DFT results

crystal; space group; functional; volume of the conventional unit cell [Å³]; number of atoms in the cell
Hf3ScN4; Pm-3m, No. 221; PBEsol; 90.40; 8